First-principles data

We ran r²SCAN on tetragonal Fe-Pd compound Fe6Pd (I4/mmm, no. 139) and found that its density ρ is 8.49 g cm⁻³, its formation energy with respect to competing phases is 2 meV per atom, its atomization energy per atom is 4.62 eV atom⁻¹ and its density of states at the Fermi energy is 0.54 per eV per atom. When melt-quenched amorphous Ge20Sb22Se58 is calculated with r2SCAN+rVV10 (remark: a learned potential made the glass), the density ρ is 4.83 g cm⁻³. We ran r2SCAN+rVV10 on melt-quenched amorphous 44.3ZnO·42SnO2·13.6In2O3 (remark: a learned potential made the glass) and found that its density ρ is 6.418 g cm⁻³, its modulus of elasticity is 110.086 GPa, its average coordination number of the cations is 5.218, its average bond length d_avg is 2.069 Å and its formation energy is -1.701 eV atom⁻¹. We ran r²SCAN on triclinic yttrium nickel oxide (Y2Ni2O7) (P-1, no. 2) and found that its density ρ is 4.61 g cm⁻³, its formation energy with respect to competing phases is 306 meV per atom and its atomization energy per atom is 5.39 eV atom⁻¹. We ran r2SCAN+rVV10 on triclinic In4As2Se3 (P1, no. 1) and found that its density ρ is 5.48 g cm⁻³, its formation energy with respect to competing phases is 7 meV per atom and its atomization energy per atom is 3.28 eV atom⁻¹. We ran r²SCAN on tetragonal Mg-Ni-Pt compound Mg4NiPt3 (I4/mmm, no. 139) (remark: elastically unstable) and found that its density ρ is 10.2 g cm⁻³. We ran r²SCAN on hexagonal U-Ti compound U2Ti (P6/mmm, no. 191) and found that its density ρ is 16.00 g cm⁻³, its formation energy with respect to competing phases is -99 meV per atom, its atomization energy per atom is 5.30 eV atom⁻¹ and its density of states at the Fermi energy is 1.39 per eV per atom. Measurements on it find a density of 15.2 g/cm³. When tetragonal Mn4V2GeSi (P4/mmm, no. 123) is calculated with r²SCAN, the density ρ is 6.51 g cm⁻³.